* Ir2PtBe4 (space group I4/mmm): r²SCAN+rVV10 magnetic moment 0.00 μB/formula unit